DFT results

- tetragonal GaPd4Sn3Sr2 (space group #115): r2SCAN (remark: metallic, and in good metals electrons carry most of the heat) longitudinal sound speed 3.74 km/s, transverse sound speed 1.54 km/s, mean sound speed 1.74 km/s, Debye temperature 184 K, minimum lattice thermal conductivity 0.48 W/(m K)
- tetragonal B3Mg2Rh5 (space group #127): r2SCAN (remark: metallic, and in good metals electrons carry most of the heat) longitudinal sound speed 5.92 km/s, transverse sound speed 2.51 km/s, mean sound speed 2.84 km/s, Debye temperature 373 K, minimum lattice thermal conductivity 1.2 W/(m K)
- cubic IrMgNiTi (space group #216): r2SCAN (remark: metallic, and in good metals electrons carry most of the heat) longitudinal sound speed 4.81 km/s, minimum lattice thermal conductivity 0.85 W/(m K)